| Formula | Symmetry | Functional | Result |
|---|---|---|---|
| edenharterite (TlPbAs3S6) | - | r2SCAN meta-GGA | mean Bader charge on thallium atoms 0.68 e; mean Bader charge on lead atoms 1.11 e; mean Bader charge on arsenic atoms 0.87 e; mean Bader charge on sulfur atoms -0.73 e |
| NbIrAl2 | P4/mmm | r2SCAN meta-GGA | mean Bader charge on niobium atoms 0.01 e; mean Bader charge on iridium atoms -2.80 e; mean Bader charge on aluminum atoms 1.40 e |
| UPdCu4 | No. 216 | r2SCAN meta-GGA | mean Bader charge on uranium atoms 1.47 e; mean Bader charge on palladium atoms -0.63 e; mean Bader charge on copper atoms -0.21 e |
| Cs3Cd2GeBr9 | P-3m1 | r2SCAN+rVV10 | mean Bader charge on cesium atoms 0.86 e; mean Bader charge on cadmium atoms 1.08 e; mean Bader charge on germanium atoms 1.04 e; mean Bader charge on bromine atoms -0.64 e |
| FeNi14Rh | No. 38 | r2SCAN meta-GGA | mean Bader charge on iron atoms 0.56 e; mean Bader charge on nickel atoms -0.01 e; mean Bader charge on rhodium atoms -0.44 e |
| Na5Cu3HAs4O16 | No. 2 | r2SCAN+U | mean Bader charge on sodium atoms 0.89 e; mean Bader charge on copper atoms 1.28 e; mean Bader charge on hydrogen atoms 0.66 e; mean Bader charge on arsenic atoms 2.80 e; mean Bader charge on oxygen atoms -1.26 e |
| K3CmF8 | No. 139 | r2SCAN meta-GGA | mean Bader charge on potassium atoms 0.91 e; average QTAIM charge on Cm 2.77 e; mean Bader charge on fluorine atoms -0.69 e |
| MgHfIn2 | No. 123 | r2SCAN meta-GGA | mean Bader charge on magnesium atoms 1.50 e; mean Bader charge on hafnium atoms 0.76 e; mean Bader charge on indium atoms -1.13 e |